## NbRbCsI6 [No. 216]
DFT-r2SCAN results
cell volume (36 atoms): 1553 Å³

## In2AlP3 [I-4m2]
DFT-PBEsol results
unit cell volume: 283.2 Å³
number of formula units Z: 2
volume per atom: 23.60 Å³

## Tl3Ag2NaS6 [No. 12]
DFT-r2SCAN results
conventional cell volume (24 atoms): 511.7 Å³

## WTa3As4 [No. 6]
DFT-r2SCAN results
unit-cell volume: 139.7 Å³
number of atoms in the cell: 8
volume per atom: 17.46 Å³

## Bi2Sr5O2 [No. 46]
DFT-r2SCAN results
cell volume V: 1094 Å³
number of atoms in the cell: 36

## SiGe [P3m1]
revTPSS results
unit cell volume (10 atoms): 209.7 Å³

## ReMoS3Se [No. 156]
PBE+D3(BJ) results
volume of the unit cell: 107.3 Å³
number of atoms in the cell: 6

## Ge2Si3 [No. 12]
DFT-PBEsol results
unit-cell volume: 423.2 Å³
number of atoms in the cell: 20

## LuTe2 [No. 12]
DFT-r2SCAN results
cell volume: 404.5 Å³
number of formula units Z: 4
volume per atom: 33.71 Å³

## Hg4SSe2Te [No. 160]
DFT-PBEsol results
cell volume (hexagonal axes): 706.7 Å³
number of formula units Z: 3

## Na3PdBr6 [R-3]
r2SCAN+rVV10 results
cell volume V (hexagonal axes, 60 atoms): 1663 Å³

## In2PAs [No. 115]
DFT-PBEsol results
unit-cell volume (8 atoms): 214.2 Å³
volume per atom: 26.78 Å³

## VZrP [No. 62]
PET-MAD-S 1.6 (machine-learned potential) results
unit cell volume (Z = 4): 184.2 Å³

## Hf12CrSn5C6 [P-62m]
DFT-r2SCAN results
unit cell volume: 414.5 Å³
number of atoms in the cell: 24

## diamond cubic elemental silicon
GFN1-xTB (tight binding) results
cell volume V: 175.9 Å³
number of atoms in the cell: 8

## germanium(IV) oxide (GeO2) [No. 62]
DFT-HSE06 results
volume of the conventional unit cell (Z = 4): 154.1 Å³
volume per atom: 12.84 Å³

## K3In3Bi2 [P-6m2]
DFT-r2SCAN results
unit cell volume: 303.6 Å³
number of atoms in the cell: 8
volume per atom: 37.95 Å³

## Mg3Sr2O5 [No. 12]
DFT-r2SCAN results
unit cell volume (Z = 4): 504.4 Å³

## Ga3Al5Ru6 [No. 6]
SevenNet-l3i5 (machine-learned potential) results
unit cell volume: 213.4 Å³
number of formula units Z: 1
volume per atom: 15.25 Å³

## Au3Ag3Ge10P12 [No. 160]
DFT-r2SCAN results
volume of the unit cell (hexagonal axes): 1656 Å³
number of atoms in the cell: 84

## Sm4N2Se3 [No. 12]
DFT-r2SCAN results
unit cell volume: 442.1 Å³
number of formula units Z: 2

## SnGe3Si4C8 [No. 160]
DFT-PBEsol results
unit cell volume (hexagonal axes): 559.3 Å³
number of atoms in the cell: 48
volume per atom: 11.65 Å³

## Ir6Mg2B [No. 225]
DFT-r2SCAN results
conventional cell volume (36 atoms): 502.2 Å³

## thallium(III) oxychloride (TlOCl) [No. 59]
r2SCAN+rVV10 results
unit cell volume: 125.2 Å³
number of formula units Z: 2

## FePt4Ni4 [I4/mmm]
EAM (force field) results
unit cell volume: 223.2 Å³
number of formula units Z: 2

## TaLaSrBaO6 [No. 8]
r2SCAN+D3(BJ) results
volume of the unit cell: 310.8 Å³
number of atoms in the cell: 20

## Al3Cu2PdSc3 [No. 189]
DFT-r2SCAN results
unit-cell volume: 152.5 Å³
number of atoms in the cell: 9

## Sr9In3O2 [P-3m1]
DFT-r2SCAN results
unit cell volume (Z = 1): 442.4 Å³
volume per atom: 31.60 Å³

## Hf2C [No. 62]
DFT-r2SCAN results
cell volume (12 atoms): 197.0 Å³
volume per atom: 16.42 Å³

## Al5Cu [No. 123]
SevenNet-0 (machine-learned potential) results
unit cell volume: 93.27 Å³
number of atoms in the cell: 6

## Hf3GeC2 [No. 194]
DFT-r2SCAN results
unit cell volume (12 atoms): 176.9 Å³

## hexagonal strontium monoaluminate [No. 173]
DFT-r2SCAN results
unit cell volume: 577.1 Å³
number of atoms in the cell: 42